Simulation summary

compound, symmetry, system, functional, remark, result
monoclinic ordered La2AsTe0.5Se0.5, "P2/m, monoclinic", -, r²SCAN+rVV10, -, La 5d contribution to N(E_F) in states per eV per La atom 0.62; La 4f contribution to N(E_F) in states per eV per La atom 0.10; As 4s contribution to N(E_F) in states per eV per As atom 0.002; As 4p contribution to N(E_F) in states per eV per As atom 0.063; Te 5s contribution to N(E_F) in states per eV per Te atom 0.002; Te 5p contribution to N(E_F) in states per eV per Te atom 0.069
Ca2Al2O5, Ima2, electrons, HSE06 with spin–orbit coupling, -, S at carrier concentration 1e+18 cm⁻³ and T = 300 K -396 uV/K; S at carrier concentration 1e+19 cm⁻³ and T = 300 K -206 uV/K; S at carrier concentration 1e+20 cm⁻³ and T = 300 K -65 uV/K
tetragonal InLaZn2Si, "I4mm, tetragonal", on the lattice of Mg2LaInSi, DFT-r2SCAN, -, ρ_0 × λ (∥ c) 13.46 10⁻¹⁶ Ω m²
monoclinic ZrTeS4, "P2/m, monoclinic", "two-dimensional crystal, 3 layers", DFT (LDA), doubtful, electron band mass 0.39 m_0
monoclinic UY2Cs3Se6, "C2/m, monoclinic", -, r²SCAN+rVV10, -, closest Y–Se contact distance 2.90 angstrom; closest U–Se contact distance 2.96 angstrom; closest Cs–Se contact distance 3.54 angstrom
orthorhombic SnZr4, "Imma, orthorhombic", -, DFT-r2SCAN, -, interband imaginary permittivity ε″ at 0.5 eV 100; interband imaginary permittivity ε″ at 0.75 eV 60; interband imaginary permittivity ε″ at 1 eV 45; interband imaginary permittivity ε″ at 1.25 eV 36; interband imaginary permittivity ε″ at 1.5 eV 27; interband imaginary permittivity ε″ at 2 eV 22
Ti2Al0.25In0.75C, P63/mmc, random alloy, DFT-r2SCAN, -, E_mix 3.6 meV atom⁻¹; alloy interaction parameter 0.078 eV per shared site; volumetric mass density 5.66 g cm⁻³; unit-cell volume increase over the Vegard value 0.0 %
tetragonal AlPd3, "P4/mbm, tetragonal", "neutral missing Pd atom (13-fold site), 32-atom cell, Pd-rich", PET-MAD-S 1.6 (machine-learned potential), -, ΔE_f 1.60 eV
cubic PtNa2H6, "Fm-3m, cubic", missing Na atom, r²SCAN with HSE06 band edges, further charges may be stable, "ZPL position for electron capture by a center of charge 0 2.58 eV; Franck–Condon shift for electron capture at charge 0 2.38 eV; ⟨ħω⟩ (e⁻ capture, initial q = 0) 59 meV; Huang–Rhys factor S (lower bound, electron capture, q = 0) 40.5; classical activation energy for non-radiative electron capture by a centre of charge 0 0.00 eV"
rhombohedral GdBN2, "R-3c, rhombohedral", -, DFT-r2SCAN, -, shear elastic modulus 78 GPa; elastic modulus 203 GPa
triclinic C12H15F3N4O2Sn, "P-1, triclinic", -, r²SCAN+rVV10, -, EFG tensor eigenvalue V_zz for Sn -1.61 ×10²¹ V/m²; (V_xx − V_yy)/V_zz at the Sn site 0.71
Cs4TeSe, P4/mmm, -, DFT-PBEsol, -, min. optical phonon freq. at Γ (imag. as negative) 37.18 cm-1; direction-averaged optical dielectric constant 3.676; static refractive index n(0) averaged over directions 1.917
Ta2Co2GaSb, I-42d, at 300 K, DFT-r2SCAN, -, phonon frequency below which 50% of the heat is carried for a grain size of 100 nm 87 cm-1; phonon frequency below which 90% of the heat is carried for a grain size of 100 nm 176 cm-1
amorphous Ga0.5In0.27Sn0.23O1.61, -, -, r²SCAN+rVV10, a learned potential made the glass, "constant-volume specific heat (harmonic approximation, 100 K) 0.175 J/(g K); constant-volume specific heat (harmonic approximation, 150 K) 0.261 J/(g K); constant-volume specific heat (harmonic approximation, 200 K) 0.328 J/(g K); constant-volume specific heat (harmonic approximation, 250 K) 0.378 J/(g K); constant-volume specific heat (harmonic approximation, 300 K) 0.415 J/(g K); constant-volume specific heat (harmonic approximation, 400 K) 0.463 J/(g K)"
rhombohedral AlY3O6, "R-3, rhombohedral", p-type carriers, HSE06 with spin–orbit coupling, -, S at carrier concentration 1e+18 cm⁻³ and T = 600 K 767 uV/K; S at carrier concentration 1e+19 cm⁻³ and T = 600 K 569 uV/K; S at carrier concentration 1e+20 cm⁻³ and T = 600 K 371 uV/K; S at carrier concentration 1e+21 cm⁻³ and T = 600 K 178 uV/K
orthorhombic Al2AuPd6, "Fmmm, orthorhombic", -, DFT-PBEsol, -, average volume per atom 14.6 Å^3/atom
rhombohedral ordered Zn0.25Mg0.75S0.75Se0.25, "R3m, rhombohedral", -, DFT-r2SCAN, -, average volume per atom 22.7 Å^3/atom
SrLu2O4, Cmcm, -, DFT-r2SCAN, -, elastic modulus c11 297 GPa; elastic modulus c12 70.1 GPa; elastic modulus c13 61.6 GPa; elastic modulus c22 242 GPa; elastic modulus c23 113 GPa; elastic modulus c33 226 GPa
monoclinic ZnAg2SiSe4, "Pc, monoclinic", -, r²SCAN+rVV10, -, formation enthalpy -0.45 eV per atom
hexagonal Li2O2, "P-62m, hexagonal", "N substitutional on O, site 2e at 0 0 0.31", r²SCAN with HSE06 band edges, -, ZPL position for electron capture by a center of charge 0 2.22 eV; classical activation energy for non-radiative electron capture by a centre of charge 0 0.00 eV
rhombohedral Pd3Si2, "R-3m, rhombohedral", -2.4% biaxial strain in the (0001) plane, MACE-MPA-0 (machine-learned potential), -, min. optical phonon freq. at Γ (imag. as negative) 61.18 cm-1
tetragonal MnLiCsTe2, "I-4m2, tetragonal", +0.8% biaxial strain in the (001) plane, MS-B86bl, not the ground state, maximum local spin moment 4.409 Bohr magnetons; E(ε) − E(0) 0.599 meV atom⁻¹; avg. in-plane stress (+ = tension) 0.335 GPa
orthorhombic RhZrMg, "Pnma, orthorhombic", -, DFT-r2SCAN, -, mean imaginary dielectric constant ε₂ due to interband transitions at wavelengths of 800 to 2500 nm 32
GdMoO4Cl, C2/m, -, DFT-r2SCAN, -, elastic modulus c46 3.3 GPa